Task: estimate the r²SCAN result for Zn2SnO4 (Cmmm) (at a temperature of 600 K).
Answer: lattice thermal conductivity within one 100 nm grain (a) 4.3 W/(m K), lattice thermal conductivity within one 100 nm grain (b) 3.2 W/(m K) and lattice thermal conductivity within one 100 nm grain (c) 5.9 W/(m K)

Q: What does r²SCAN give for Lu2TiO5 (Pnma) (at a temperature of 300 K)?
A: The lattice thermal conductivity within one 100 nm grain (a) is 3.0 W/(m K), the lattice thermal conductivity within one 100 nm grain (b) is 5.8 W/(m K) and the lattice thermal conductivity within one 100 nm grain (c) is 3.4 W/(m K).

Q: What does r2SCAN+U give for perovskite GdCrO3 (at a temperature of 300 K)?
A: The lattice thermal conductivity within one 100 nm grain (a) is 5.0 W/(m K), the lattice thermal conductivity within one 100 nm grain (b) is 5.1 W/(m K) and the lattice thermal conductivity within one 100 nm grain (c) is 4.9 W/(m K).

Q: What does r²SCAN give for SrPdTeO6 (P312) (at a temperature of 300 K)?
A: The lattice thermal conductivity within one 100 nm grain (a) is 8.5 W/(m K), the lattice thermal conductivity within one 100 nm grain (b) is 8.5 W/(m K) and the lattice thermal conductivity within one 100 nm grain (c) is 3.1 W/(m K).

Q: What does r²SCAN give for Yb4OCl6 (P6_3mc) (at a temperature of 300 K)?
A: The lattice thermal conductivity within one 100 nm grain (a) is 0.50 W/(m K), the lattice thermal conductivity within one 100 nm grain (b) is 0.50 W/(m K) and the lattice thermal conductivity within one 100 nm grain (c) is 0.48 W/(m K).

Task: estimate the r²SCAN result for CaGeWO6 (P-31c) (at 300 K).
Answer: lattice thermal conductivity within one 100 nm grain (a) 4.3 W/(m K), lattice thermal conductivity within one 100 nm grain (b) 4.3 W/(m K) and lattice thermal conductivity within one 100 nm grain (c) 2.1 W/(m K)

Q: What does r2SCAN+rVV10 give for Ba2GeP2 (P2_1/c) (at a temperature of 300 K)?
A: The lattice thermal conductivity within one 100 nm grain (a) is 1.4 W/(m K), the lattice thermal conductivity within one 100 nm grain (b) is 1.6 W/(m K) and the lattice thermal conductivity within one 100 nm grain (c) is 1.6 W/(m K).

Q: What does r²SCAN give for SrGeN2 (C2/c) (at a temperature of 300 K)?
A: The lattice thermal conductivity within one 100 nm grain (a) is 3.2 W/(m K), the lattice thermal conductivity within one 100 nm grain (b) is 3.2 W/(m K) and the lattice thermal conductivity within one 100 nm grain (c) is 1.7 W/(m K).

Q: What does r²SCAN give for CuCrS2 (R3m) (at 300 K)?
A: The lattice thermal conductivity within one 100 nm grain (a) is 2.1 W/(m K), the lattice thermal conductivity within one 100 nm grain (b) is 2.1 W/(m K) and the lattice thermal conductivity within one 100 nm grain (c) is 1.4 W/(m K).